B3 BeTe, -1.5% uniaxial strain along [001] by MACE-MPA-0 (machine-learned potential) => volume 23.1 Å³/atom
Sn₂BeMgP₂As₂ in P1 by PBEsol+D3 => theoretical band gap 0.75 eV
GdAl2 in Fd-3m by vdW-DF3-opt2 => formation energy -0.55 eV/atom
ZrPtCu4 in F-43m by PBEsol+SOC => plasma energy 2.3 eV, root mean square Fermi speed 0.34 ×10⁶ m/s, states of both spins at Fermi level 0.23 per eV per atom, electron phonon coupling lambda 0.14, transport electron phonon coupling 0.15, phonon energy below which half of the transport coupling lies 13 meV
PdGeTeO₆ in P3̄1c by DFT (r2SCAN) => electrons per atom (filled shells, Pd 4d) 8.4, band centre from the valence band top (filled shells, Pd 4d) -1.71 eV, electrons per atom (filled shells, Ge 4s) 0.6, band centre from the valence band top (filled shells, Ge 4s) -8.42 eV, electrons per atom (filled shells, Ge 4p) 0.9, band centre from the valence band top (filled shells, Ge 4p) -5.42 eV
I4/mmm Ca4P2O(001) on P41212 SiO2(001) by r2SCAN+rVV10 => shortest distance across 2.18 Å
monoclinic CaGe₂O₅, calcium vacancy defect (Vac_Ca) by hybrid DFT (HSE06) => transition level above valence band (+2/+1) 0.23 eV, transition level below conduction band (+2/+1) 4.40 eV, transition level above valence band (-1/-2) 1.59 eV, transition level below conduction band (-1/-2) 3.04 eV
PbSc₂ in P6₃/mmc by MACE-MPA-0 (machine-learned potential) => volume 24.1 Å³/atom
V₆PdPtSi₄ in Pm, -2% uniaxial strain along [010] by DFT (PBEsol) => density of states within about 0.4 eV of the Fermi level 0.775 states/eV per atom, energy relative to the unstrained cell 2.441 meV/atom, uniaxial stress, positive in tension -2.603 GPa
Ru3Ni2Cu in P3m1 by MACE-MPA-0 (machine-learned potential) => lowest optical phonon at the zone centre (negative if imaginary) 65.64 cm⁻¹
Sn₂RuNiNb₂ in I4̄2d by r2SCAN+SOC (remark: The undoped crystal's own electrons and holes change the coefficient by 10 μV/K or more up to 10¹⁹ per cm³ at 600 K and up to 10²⁰ at 900 K, and the second set's often at heavier doping and lower temperature too. Those values, of which some even have their sign reversed, hang on the gap, and on giving electrons and holes the same relaxation time. HSE06 gives these bands a gap of 0.58 eV) => undoped Seebeck coefficient (a, 300 K) 62 μV/K, undoped Seebeck coefficient (a, 600 K) -16 μV/K, undoped Seebeck coefficient (a, 900 K) -63 μV/K, undoped Seebeck coefficient (c, 300 K) 177 μV/K, undoped Seebeck coefficient (c, 600 K) 73 μV/K, undoped Seebeck coefficient (c, 900 K) 7 μV/K
Co3B7O13Cl in R3c by r2SCAN+U and HSE06 => highest polar longitudinal frequency 1413 cm-1